DFT results

VO(PO4) (space group P4/n) by r²SCAN + spin-orbit coupling → intrinsic thermopower at 900 K 528 μV K⁻¹
BaMgSi (space group Pnma) by HSE06 + spin-orbit coupling → intrinsic thermopower at 300 K 202 μV K⁻¹, intrinsic thermopower at 600 K 71 μV K⁻¹, intrinsic thermopower at 900 K 30 μV K⁻¹
Pd₃V₂S₈ (space group P-3m1, #164) by r²SCAN + spin-orbit coupling (remark: The undoped crystal's own electrons and holes change the coefficient by 10 μV/K or more up to 10¹⁹ per cm³ at 900 K, and the second set's often at heavier doping and lower temperature too. Those values hang on the gap, and on giving electrons and holes the same relaxation time. r2SCAN usually makes a gap too narrow. HSE06 gives these bands a gap of 1.71 eV) → intrinsic thermopower at 600 K -321 μV K⁻¹, intrinsic thermopower at 900 K -227 μV K⁻¹
zinc(II) oxide (ZnO) (space group P6₃mc, #186) by r²SCAN + spin-orbit coupling (remark: The undoped crystal's own electrons and holes change the coefficient by 10 μV/K or more up to 10¹⁸ per cm³ at 900 K, and the second set's often at heavier doping and lower temperature too. Those values hang on the gap, and on giving electrons and holes the same relaxation time. r2SCAN usually makes a gap too narrow) → intrinsic thermopower at 600 K -814 μV K⁻¹, intrinsic thermopower at 900 K -535 μV K⁻¹
beta-diplatinum silicide by HSE06 + spin-orbit coupling → intrinsic thermopower at 300 K 8 μV K⁻¹, intrinsic thermopower at 600 K 15 μV K⁻¹, intrinsic thermopower at 900 K 21 μV K⁻¹
NaP₁₅ (space group P-1, #2) by r²SCAN + spin-orbit coupling → S (undoped, highest-σ direction, 900 K) -570 μV K⁻¹, thermoelectric power of the undoped crystal along its second-best conducting axis at 900 K -144 μV K⁻¹, undoped Seebeck coefficient along the third-best conducting direction at 900 K -402 μV K⁻¹
Cu₂ZrSeS₂ (space group C2/m, #12) by r²SCAN + spin-orbit coupling (remark: The undoped crystal's own electrons and holes change the coefficient by 10 μV/K or more up to 10¹⁸ per cm³ at 600 K and up to 10¹⁹ at 900 K, and the second set's often at heavier doping and lower temperature too. Those values hang on the gap, and on giving electrons and holes the same relaxation time. r2SCAN usually makes a gap too narrow. HSE06 gives these bands a gap of 1.23 eV) → S (undoped, highest-σ direction, 900 K) -138 μV K⁻¹, thermoelectric power of the undoped crystal along its second-best conducting axis at 600 K -30 μV K⁻¹, undoped Seebeck coefficient along the third-best conducting direction at 600 K 182 μV K⁻¹, undoped Seebeck coefficient along the third-best conducting direction at 900 K 137 μV K⁻¹
Ag3(SeO4)F (space group P-43m) by r²SCAN + spin-orbit coupling (remark: The undoped crystal's own electrons and holes change the coefficient by 10 μV/K or more up to 10¹⁸ per cm³ at 600 K and up to 10²⁰ at 900 K, and the second set's often at heavier doping and lower temperature too. Those values, of which some even have their sign reversed, hang on the gap, and on giving electrons and holes the same relaxation time. r2SCAN usually makes a gap too narrow. HSE06 gives these bands a gap of 1.97 eV) → intrinsic thermopower at 600 K -412 μV K⁻¹, intrinsic thermopower at 900 K -292 μV K⁻¹
Ag₂BeSnSe₄ (space group I-4, #82) by r²SCAN + spin-orbit coupling (remark: The undoped crystal's own electrons and holes change the coefficient by 10 μV/K or more up to 10¹⁸ per cm³ at 900 K, and the second set's often at heavier doping and lower temperature too. Those values hang on the gap, and on giving electrons and holes the same relaxation time. r2SCAN usually makes a gap too narrow. HSE06 gives these bands a gap of 1.39 eV) → Seebeck coefficient along a at zero doping and T = 600 K -506 μV K⁻¹, Seebeck coefficient along a at zero doping and T = 900 K -345 μV K⁻¹, Seebeck tensor component Scc at 600 K without doping -515 μV K⁻¹, Seebeck tensor component Scc at 900 K without doping -359 μV K⁻¹
Cu2CdIn2Se5 (space group Cm) by r²SCAN + spin-orbit coupling (remark: The undoped crystal's own electrons and holes change the coefficient by 10 μV/K or more up to 10¹⁹ per cm³ at 300 K, up to 10²⁰ at 600 K and up to 10²⁰ at 900 K, and the second set's often at heavier doping and lower temperature too. Those values, of which some even have their sign reversed, hang on the gap, and on giving electrons and holes the same relaxation time. r2SCAN can close a real gap. HSE06 gives these bands a gap of 0.58 eV) → undoped Seebeck coefficient along the third-best conducting direction at 300 K -107 μV K⁻¹, undoped Seebeck coefficient along the third-best conducting direction at 600 K -117 μV K⁻¹, undoped Seebeck coefficient along the third-best conducting direction at 900 K -118 μV K⁻¹
K₂CuP (space group Cmcm, #63) by r²SCAN + spin-orbit coupling (remark: The undoped crystal's own electrons and holes change the coefficient by 10 μV/K or more up to 10¹⁸ per cm³ at 900 K, and the second set's often at heavier doping and lower temperature too. Those values hang on the gap, and on giving electrons and holes the same relaxation time. r2SCAN usually makes a gap too narrow. HSE06 gives these bands a gap of 1.88 eV) → intrinsic thermopower at 900 K -648 μV K⁻¹
ZrTi₂Pt₄Sb₄ (space group I-42m, #121) by r²SCAN + spin-orbit coupling (remark: The undoped crystal's own electrons and holes change the coefficient by 10 μV/K or more up to 10¹⁹ per cm³ at 900 K, and the second set's often at heavier doping and lower temperature too. Those values hang on the gap, and on giving electrons and holes the same relaxation time. HSE06 gives these bands a gap of 1.40 eV) → Seebeck coefficient along a at zero doping and T = 600 K 274 μV K⁻¹, Seebeck coefficient along a at zero doping and T = 900 K 194 μV K⁻¹, Seebeck tensor component Scc at 600 K without doping -349 μV K⁻¹, Seebeck tensor component Scc at 900 K without doping -212 μV K⁻¹
CoGeS (space group P2₁/c, #14) by r²SCAN + spin-orbit coupling (remark: The undoped crystal's own electrons and holes change the coefficient by 10 μV/K or more up to 10¹⁸ per cm³ at 300 K, up to 10²⁰ at 600 K and up to 10²⁰ at 900 K, and the second set's often at heavier doping and lower temperature too. Those values hang on the gap, and on giving electrons and holes the same relaxation time. r2SCAN usually makes a gap too narrow. HSE06 gives these bands a gap of 0.39 eV) → intrinsic thermopower at 300 K 244 μV K⁻¹, intrinsic thermopower at 600 K 148 μV K⁻¹, intrinsic thermopower at 900 K 99 μV K⁻¹
LiBiPd2O4 (space group P4/nmm) by HSE06 + spin-orbit coupling → Seebeck coefficient along a at zero doping and T = 900 K -474 μV K⁻¹, Seebeck tensor component Scc at 900 K without doping -130 μV K⁻¹
Bi₄GeS₇ (space group Cm, #8) by HSE06 + spin-orbit coupling → undoped Seebeck coefficient along the third-best conducting direction at 300 K -179 μV K⁻¹, undoped Seebeck coefficient along the third-best conducting direction at 600 K 51 μV K⁻¹, undoped Seebeck coefficient along the third-best conducting direction at 900 K 91 μV K⁻¹
Sr2C3 (space group Fdd2) by r²SCAN + spin-orbit coupling (remark: The undoped crystal's own electrons and holes change the coefficient by 10 μV/K or more up to 10¹⁸ per cm³ at 900 K, and the second set's often at heavier doping and lower temperature too. Those values hang on the gap, and on giving electrons and holes the same relaxation time. r2SCAN usually makes a gap too narrow. HSE06 gives these bands a gap of 1.70 eV) → Seebeck coefficient along a at zero doping and T = 900 K -306 μV K⁻¹, Seebeck coefficient along b at zero doping and T = 900 K -465 μV K⁻¹, Seebeck tensor component Scc at 900 K without doping 118 μV K⁻¹
Li₄Ba₃Sb₄ (space group Immm, #71) by HSE06 + spin-orbit coupling → Seebeck coefficient along a at zero doping and T = 300 K 87 μV K⁻¹, Seebeck coefficient along a at zero doping and T = 600 K 98 μV K⁻¹, Seebeck coefficient along a at zero doping and T = 900 K 98 μV K⁻¹, Seebeck coefficient along b at zero doping and T = 300 K -62 μV K⁻¹, Seebeck coefficient along b at zero doping and T = 600 K -63 μV K⁻¹, Seebeck coefficient along b at zero doping and T = 900 K -74 μV K⁻¹
tritin tetroxide (Sn₃O₄) (space group Pbam, #55) by HSE06 + spin-orbit coupling → intrinsic thermopower at 900 K -307 μV K⁻¹
CuC₂NH₂Br (space group P-1, #2) by r²SCAN + spin-orbit coupling (remark: The undoped crystal's own electrons and holes change the coefficient by 10 μV/K or more up to 10¹⁹ per cm³ at 900 K, and the second set's often at heavier doping and lower temperature too. Those values hang on the gap, and on giving electrons and holes the same relaxation time. r2SCAN usually makes a gap too narrow. HSE06 gives these bands a gap of 2.04 eV) → intrinsic thermopower at 600 K -108 μV K⁻¹, intrinsic thermopower at 900 K -85 μV K⁻¹
CaMg₂SbAs (space group P3m1, #156) by r²SCAN + spin-orbit coupling (remark: The undoped crystal's own electrons and holes change the coefficient by 10 μV/K or more up to 10¹⁸ per cm³ at 900 K, and the second set's often at heavier doping and lower temperature too. Those values hang on the gap, and on giving electrons and holes the same relaxation time. r2SCAN usually makes a gap too narrow. HSE06 gives these bands a gap of 1.36 eV) → intrinsic thermopower at 600 K -230 μV K⁻¹, intrinsic thermopower at 900 K -210 μV K⁻¹
titanium diphosphide (TiP₂) (space group Pnma, #62) by r²SCAN + spin-orbit coupling (remark: The undoped crystal's own electrons and holes change the coefficient by 10 μV/K or more up to 10²¹ per cm³ at 300 K, up to 10²¹ at 600 K and up to 10²¹ at 900 K, and the second set's often at heavier doping and lower temperature too. Those values, of which some even have their sign reversed, hang on the overlap, and on giving electrons and holes the same relaxation time. r2SCAN can close a real gap) → intrinsic thermopower at 300 K -5 μV K⁻¹, intrinsic thermopower at 600 K -20 μV K⁻¹, intrinsic thermopower at 900 K -26 μV K⁻¹
Zr₂TiPd₄As₄ (space group Pm, #6) by r²SCAN + spin-orbit coupling (remark: The undoped crystal's own electrons and holes change the coefficient by 10 μV/K or more up to 10²⁰ per cm³ at 300 K, up to 10²¹ at 600 K and up to 10²¹ at 900 K, and the second set's often at heavier doping and lower temperature too. Those values, of which some even have their sign reversed, hang on the overlap, and on giving electrons and holes the same relaxation time. r2SCAN can close a real gap. HSE06 gives these bands no gap) → undoped Seebeck coefficient along the third-best conducting direction at 300 K -12 μV K⁻¹, undoped Seebeck coefficient along the third-best conducting direction at 600 K -23 μV K⁻¹, undoped Seebeck coefficient along the third-best conducting direction at 900 K -36 μV K⁻¹
wurtzstannite copper cadmium germanium sulfide by HSE06 + spin-orbit coupling → Seebeck coefficient along a at zero doping and T = 900 K -576 μV K⁻¹, Seebeck coefficient along b at zero doping and T = 900 K -690 μV K⁻¹, Seebeck tensor component Scc at 900 K without doping -712 μV K⁻¹
SrCaZnSb₂ (space group Cmc2₁, #36) by HSE06 + spin-orbit coupling → Seebeck coefficient along a at zero doping and T = 300 K -549 μV K⁻¹, Seebeck coefficient along a at zero doping and T = 600 K -321 μV K⁻¹, Seebeck coefficient along a at zero doping and T = 900 K -241 μV K⁻¹, Seebeck coefficient along b at zero doping and T = 300 K 224 μV K⁻¹, Seebeck coefficient along b at zero doping and T = 600 K 150 μV K⁻¹, Seebeck coefficient along b at zero doping and T = 900 K 134 μV K⁻¹
BiRuSe (space group P2₁/c, #14) by r²SCAN + spin-orbit coupling (remark: The undoped crystal's own electrons and holes change the coefficient by 10 μV/K or more up to 10¹⁹ per cm³ at 600 K and up to 10²⁰ at 900 K, and the second set's often at heavier doping and lower temperature too. Those values, of which some even have their sign reversed, hang on the gap, and on giving electrons and holes the same relaxation time. r2SCAN usually makes a gap too narrow. HSE06 gives these bands a gap of 0.80 eV) → undoped Seebeck coefficient along the third-best conducting direction at 300 K 402 μV K⁻¹, undoped Seebeck coefficient along the third-best conducting direction at 600 K 144 μV K⁻¹, undoped Seebeck coefficient along the third-best conducting direction at 900 K 16 μV K⁻¹
Ba₄TeSe₃ (space group Pmmm, #47) by r²SCAN + spin-orbit coupling → Seebeck coefficient along a at zero doping and T = 900 K -529 μV K⁻¹, Seebeck coefficient along b at zero doping and T = 900 K -348 μV K⁻¹, Seebeck tensor component Scc at 900 K without doping -666 μV K⁻¹
Ag₂HgGeS₄ (space group Pc, #7) by r²SCAN + spin-orbit coupling (remark: The undoped crystal's own electrons and holes change the coefficient by 10 μV/K or more up to 10¹⁹ per cm³ at 900 K, and the second set's often at heavier doping and lower temperature too. Those values hang on the gap, and on giving electrons and holes the same relaxation time. r2SCAN usually makes a gap too narrow. HSE06 gives these bands a gap of 1.54 eV) → intrinsic thermopower at 600 K -597 μV K⁻¹, intrinsic thermopower at 900 K -408 μV K⁻¹
BeGeSb₂ (space group I-42d, #122) by HSE06 + spin-orbit coupling → Seebeck coefficient along a at zero doping and T = 300 K -7 μV K⁻¹, Seebeck coefficient along a at zero doping and T = 600 K -1 μV K⁻¹, Seebeck coefficient along a at zero doping and T = 900 K 1 μV K⁻¹, Seebeck tensor component Scc at 300 K without doping 248 μV K⁻¹, Seebeck tensor component Scc at 600 K without doping 173 μV K⁻¹, Seebeck tensor component Scc at 900 K without doping 137 μV K⁻¹
Ba₂Ge (space group Pnma, #62) by r²SCAN + spin-orbit coupling (remark: The undoped crystal's own electrons and holes change the coefficient by 10 μV/K or more up to 10¹⁸ per cm³ at 300 K, up to 10¹⁹ at 600 K and up to 10²⁰ at 900 K, and the second set's often at heavier doping and lower temperature too. Those values, of which some even have their sign reversed, hang on the gap, and on giving electrons and holes the same relaxation time. r2SCAN usually makes a gap too narrow. HSE06 gives these bands a gap of 0.33 eV) → Seebeck coefficient along a at zero doping and T = 300 K -239 μV K⁻¹, Seebeck coefficient along a at zero doping and T = 600 K -103 μV K⁻¹, Seebeck coefficient along a at zero doping and T = 900 K -74 μV K⁻¹, Seebeck coefficient along b at zero doping and T = 300 K 55 μV K⁻¹, Seebeck coefficient along b at zero doping and T = 600 K 35 μV K⁻¹
FeSi4P4 (space group P1) by HSE06 + spin-orbit coupling → S (undoped, highest-σ direction, 900 K) -359 μV K⁻¹, thermoelectric power of the undoped crystal along its second-best conducting axis at 900 K -564 μV K⁻¹, undoped Seebeck coefficient along the third-best conducting direction at 900 K -136 μV K⁻¹
RuPS (space group P21/c) by r²SCAN + spin-orbit coupling (remark: The undoped crystal's own electrons and holes change the coefficient by 10 μV/K or more up to 10¹⁸ per cm³ at 600 K and up to 10¹⁹ at 900 K, and the second set's often at heavier doping and lower temperature too. Those values hang on the gap, and on giving electrons and holes the same relaxation time. r2SCAN usually makes a gap too narrow. HSE06 gives these bands a gap of 1.23 eV) → intrinsic thermopower at 600 K 132 μV K⁻¹, intrinsic thermopower at 900 K 85 μV K⁻¹
C₉H₉Br₂CuN₂ (space group C2/m, #12) by r²SCAN + spin-orbit coupling (remark: The undoped crystal's own electrons and holes change the coefficient by 10 μV/K or more up to 10¹⁹ per cm³ at 300 K, up to 10²¹ at 600 K and up to 10²¹ at 900 K, and the second set's often at heavier doping and lower temperature too. Those values, of which some even have their sign reversed, hang on the gap, and on giving electrons and holes the same relaxation time. r2SCAN usually makes a gap too narrow. HSE06 gives these bands a gap of 1.19 eV; The holes are so heavy that they may hop rather than move in bands, which the calculation assumes) → S (undoped, highest-σ direction, 300 K) -81 μV K⁻¹, S (undoped, highest-σ direction, 600 K) -107 μV K⁻¹, S (undoped, highest-σ direction, 900 K) -100 μV K⁻¹, thermoelectric power of the undoped crystal along its second-best conducting axis at 300 K -548 μV K⁻¹, thermoelectric power of the undoped crystal along its second-best conducting axis at 600 K -253 μV K⁻¹, thermoelectric power of the undoped crystal along its second-best conducting axis at 900 K -152 μV K⁻¹